Simulation summary

Calculations on Ca2TaWN5 [Cmc21] with r2SCAN meta-GGA yield an electron band mass of 1.40 m0. Calculations on BaIrRhP2 [I-4m2] with DFT (PBEsol) yield a lattice parameter along the a axis of 3.919 Å, a c lattice constant of 12.55 Å, a D_calc of 8.516 g/cm3 and a ⟨dNN⟩ of 2.543 Å. With HSE06 hybrid DFT, we obtain for breyite (CaSiO3) [P-1, no. 2] a calculated electronic band gap of 6.59 eV. With r²SCAN shifted to the HSE06 gap, we obtain for Ba5I2O12 [Pnma, no. 62] a direct absorption onset at α = 1 μm⁻¹ of 5.23 eV, a calculated absorption threshold measured from the band-gap energy of 0.61 eV, a direct absorption onset at α = 10 μm⁻¹ of 5.73 eV, an optical absorption coefficient for vertical transitions at a wavelength of 589 nm of 0.00 per μm and an ideal solar cell efficiency for a 0.5 μm thick absorber with direct absorption only of 0.0 %. With r²SCAN+rVV10, we obtain for TlCoPaSe3 [Cmcm, no. 63] a Tl 6s PDOS at EF (states/eV/Tl atom) of 0.003, a Tl 6p PDOS at EF (states/eV/Tl atom) of 0.032, a Co 3d PDOS at EF (states/eV/Co atom) of 0.41, a Pa 6d PDOS at EF (states/eV/Pa atom) of 0.17, a Pa 5f PDOS at EF (states/eV/Pa atom) of 0.41 and a Se 4p PDOS at EF (states/eV/Se atom) of 0.039. Calculations on pyrochlore Lu2Ti2O7 with OFR2 yield a calculated electronic band gap of 2.72 eV. Calculations on the Ba4P2O(010) surface [Cmce, no. 64] with r²SCAN+rVV10 yield a surface IP of 2.84 eV. With HSE06 hybrid DFT, we obtain for Cs2SnO12H6 [P-3, no. 147] a calculated electronic band gap of 4.89 eV. With r2SCAN meta-GGA, we obtain for Mo2Mn3Fe [P6_3/mmc, no. 194] an elastic constant C11 of 288 GPa, an elastic constant C12 of 90.5 GPa, an elastic constant C13 of 86.0 GPa, an elastic constant C33 of 346 GPa and an elastic constant C44 of 111 GPa. With PET-MAD-S 1.6 (machine-learned potential), we obtain for ScRhAu2 [P4/mmm, no. 123] (-3% uniaxial strain along [110]) a V/N of 16.5 Å³/atom. With DFT (PBEsol), we obtain for Pt3O4 [Pm-3n, no. 223] an electronic DOS in a window of about ±0.4 eV centered on the Fermi energy of 0.670 states/eV per atom. With r2SCAN meta-GGA, we obtain for Sc2Ga [P6_3/mmc, no. 194] an ε1 at 633 nm of 0.33 and a dielectric loss factor ε″ at 633 nm wavelength of 17.